NdPO4 in P21/c / B3LYP (remark: of the electrons alone, at long wavelengths) / refractive index: 1.77 / birefringence: 0.0657 [experiment: refractive index = 1.86 (monazite, at 589 nm, greatest principal value, natural mineral)]
trigonal Sr5Nb4O15 in No. 165 / r2SCAN0 (remark: of the electrons alone, at long wavelengths) / refractive index: 2.01 / birefringence: 0.120
rutile titanium(IV) oxide / HSE06+D3 (remark: of the electrons alone, at long wavelengths) / refractive index: 2.45 / birefringence: 0.198 [experiment: refractive index = 2.903 (rutile, at 589 nm, higher of two principal indices), size of the birefringence = 0.287 (rutile, mean value)]
orthorhombic CuHgTeI in No. 51 / HSE06+D3, of the electrons alone, at long wavelengths / refractive index: 2.647 / birefringence: 0.324